P-type transport in La4Ca3O9 (R3) was studied in HSE06 + SOC, where its maximum PF/τ at 300 K equals 10 ×10¹⁰ W/(m K² s) and its maximum PF/τ at 600 K equals 12 ×10¹⁰ W/(m K² s). BCl (P42/nmc) (at 1.5 GPa) was studied in DFT-LDA, where its lowest optical phonon frequency at Γ (imaginary shown as negative) equals -40.87 cm-1. Hf on Ba's site in Ba2HfTiO6 (P4mm) was studied in r²SCAN with HSE06 band edges (remark: further charges may be stable), where its photoluminescence linewidth at 300 K for recombination of a valence-band hole with the defect in charge state +1 equals 0.65 eV. Within DFT (r2SCAN), Cu4IrY5 (P4/mmm) is found to have an enthalpy of formation of -0.35 eV per atom. Within DFT (PBEsol), the neutral point defect V_Cd in ZnCd6MgSe8 (I-4m2) (calculated in a cell of 32 atoms) (remark: doubtful: the moment doesn't fit the electron count, so bands are partly filled on this k-mesh) is found to have a calculated widest band gap in the vicinity of the Fermi level of 0.808 eV and a calculated gap between the highest occupied and lowest unoccupied levels of 0.000 eV. Within r²SCAN+rVV10 with HSE06 band edges, F-43m AlP (110)/Fd-3m Ge (110) is found to have a valence band discontinuity ΔE_v (positive if higher in AlP) of -1.96 eV and a conduction band discontinuity ΔE_c (positive if higher in AlP) of -0.37 eV. Ag2CaS2 (I41/amd) was studied in hybrid DFT (HSE06), where its calculated E_g (direct) equals 2.67 eV. a R-3m SrSn2As2 (0001)/P63/mmc BN (0001) stack was studied in r²SCAN+rVV10 (remark: this method failed a lab check: work of separation), where its work of separation W_sep equals 0.258 J m⁻². Within r²SCAN+rVV10, C5H11Cl3GaN (P-1) is found to have an elastic stiffness C11 of 13.7 GPa, an elastic stiffness C12 of 5.1 GPa, an elastic stiffness C13 of 10.2 GPa, an elastic stiffness C22 of 20.6 GPa, an elastic stiffness C23 of 4.1 GPa and an elastic stiffness C33 of 17.4 GPa. Na2C3O6 (C2/c) (temperature: 300) was studied in Boltzmann equation in r²SCAN, where its r2SCAN BTE mode-averaged phonon linewidth normalized by frequency at 300 K equals 61.39 %. La2RhZn16 (R3m) was studied in DFT (r2SCAN) (remark: metallic, and in good metals electrons carry most of the heat), where its B/G equals 2.00, its v_l equals 4.42 km/s, its shear wave velocity equals 2.42 km/s, its mean sound speed equals 2.70 km/s, its Debye characteristic temperature equals 317 K and its minimum phonon thermal conductivity equals 0.80 W/(m K). Pt3Sb (I4/mmm) was studied in DFT (r2SCAN), where its pressure coefficient of the highest-frequency mode equals 1.9 cm-1/GPa, its −∂ln ν/∂ln V for the topmost phonon mode equals 2.10, its minimum mode Grüneisen parameter γ_min (ω ≥ 50 cm-1) equals 1.5 and its K equals 184 GPa.